Calculated properties

MgHgSi<sub>2</sub>P<sub>4</sub> in #82 by r2SCAN -> conventional cell volume 335.8 Å³, number of atoms in the cell 16